Simulation summary

According to HSE, vanadium incorporated on the Sr sublattice in Ba3SrO4 (space group Cmmm) (remark: further charges may be stable) has a trap level E_t − E_v (3+/2+) of 1.76 eV, a trap depth E_c − E_t (3+/2+) of 1.64 eV, a trap level E_t − E_v (2+/0) of 2.78 eV and a trap depth E_c − E_t (2+/0) of 0.62 eV.

According to r²SCAN, the complex formed by Al incorporated on the Ti sublattice and Nb incorporated on the Ti sublattice in anatase (titanium dioxide) (remark: the host may rearrange around Al_Ti–Nb_Ti(+2)) has a trap level E_t − E_v (2+/+) of -0.06 eV.

According to HSE, a Se antisite on the Cd site in Cd2TeSe (space group P-4m2) (remark: further charges may be stable) has a trap level E_t − E_v (+/0) of 0.17 eV and a donor ionization energy (+/0) of 1.19 eV.

According to DD-RSH-CAM, Mg incorporated on the Ga sublattice in CuPt-ordered GaAlAs2 has an acceptor ionization energy (0/-) of 0.04 eV and a trap depth E_c − E_t (0/-) of 1.88 eV.